TlVBr3 (thallium vanadium bromide) (#194) was studied in r2SCAN+rVV10, where its mass density equals 5.88 g/cm3, its energy relative to the most stable decomposition products equals 9 meV per atom and its cohesion energy equals 3.49 eV/atom. intermetallic Zr2TcAl (#123) was studied in r2SCAN, where its mass density equals 6.89 g/cm3, its energy relative to the most stable decomposition products equals -2 meV per atom, its cohesion energy equals 5.82 eV/atom and its density of states at the Fermi level equals 0.30 per eV per atom. CsHgSbSe3 (#63) was studied in r2SCAN+rVV10, where its mass density equals 6.19 g/cm3, its energy relative to the most stable decomposition products equals 31 meV per atom and its cohesion energy equals 2.69 eV/atom. Within r2SCAN+rVV10, Hg2UO4 (mercury uranium oxide) (#10) is found to have a mass density of 9.54 g/cm3, an energy relative to the most stable decomposition products of 11 meV per atom and a cohesion energy of 4.67 eV/atom.